TmIr3B2 (P6/mmm, #191), (0001) face, terminated by a half layer of Ir over TmB2; DFT (r2SCAN); work function φ: 4.36 eV